Calculated properties

Compound  Space group  Method  Remark  Result
BiScO3 (bismuth scandium oxide)  P2_1/c  r²SCAN  -  highest phonon frequency ω_max 644 cm^-1; highest long-wavelength LO phonon frequency ω_LO 635 cm^-1; average phonon frequency 307 cm^-1; T_D derived from the average phonon frequency 589 K; widest phononic band gap 0 cm^-1; ZPVE 57.1 meV per atom
ZnGeAs2 (zinc germanium diarsenide)  P-4m2  r²SCAN  may be too low, without LO-TO splitting  highest phonon frequency ω_max 296 cm^-1